Simulation summary

| Compound | Space group | System | observed | Functional | Remark | Result |
|---|---|---|---|---|---|---|
| wadeite-type Rb₂TiSi₃O₉ | - | temperature: 300 | - | Boltzmann equation in the hybrid HSE06 | - | mean phonon thermal conductivity at room temperature from Boltzmann transport with the HSE06 hybrid functional 2.57 W/m-K; smallest principal value of the HSE06 BTE lattice thermal conductivity tensor at room temperature 2.23 W/m-K; anisotropy factor κ_lat(max)/κ_lat(min) at room temperature from the BTE with the HSE06 hybrid functional 1.46; average phonon linewidth-to-frequency ratio at room temperature from the Boltzmann transport equation with HSE06 2.40 %; ratio of coherences' conductivity κC to total lattice thermal conductivity at room temperature (Boltzmann equation, HSE06) 21.78 % |
| monoclinic Ca₂Mn₃O₈ | C2/m | temperature: 300 | - | Boltzmann equation in the hybrid HSE06 | without scattering by spins | mean phonon thermal conductivity at room temperature from Boltzmann transport with the HSE06 hybrid functional 16.51 W/m-K; smallest principal value of the HSE06 BTE lattice thermal conductivity tensor at room temperature 11.81 W/m-K; anisotropy factor κ_lat(max)/κ_lat(min) at room temperature from the BTE with the HSE06 hybrid functional 1.74 |
| wurtzite aluminum antimonide | - | temperature: 300 | AlSb (zincblende, F-43m): thermal conductivity 0.56 W/(cm K) (polycrystal, 300 K, large grain) | Boltzmann equation in the hybrid HSE06 | - | mean phonon thermal conductivity at room temperature from Boltzmann transport with the HSE06 hybrid functional 48.86 W/m-K; smallest principal value of the HSE06 BTE lattice thermal conductivity tensor at room temperature 47.25 W/m-K; anisotropy factor κ_lat(max)/κ_lat(min) at room temperature from the BTE with the HSE06 hybrid functional 1.05; average phonon linewidth-to-frequency ratio at room temperature from the Boltzmann transport equation with HSE06 0.18 %; ratio of coherences' conductivity κC to total lattice thermal conductivity at room temperature (Boltzmann equation, HSE06) 0.03 % |